Within r²SCAN+rVV10, Te2SeO7 (Pmn21) is found to have a b-axis lattice thermal conductivity at 300 K from the Boltzmann transport equation with r2SCAN of 1.35 W/(m·K), a lattice contribution to the c-axis thermal conductivity at 300 K from Boltzmann transport theory at the r2SCAN level of 2.28 W/(m·K), a phonon mean free path at 50% cumulative lattice thermal conductivity at 300 K (BTE, r2SCAN) of 15.0 nm, an isotopically pure average lattice thermal conductivity at 300 K (r2SCAN, BTE) of 1.65 W/(m·K), a r2SCAN BTE 4ph share of heat-carrying phonon scattering at T = 300 K of 15.0 % and a highest directional κL at 300 K (r2SCAN+vdW) of 2.3 W/(m·K).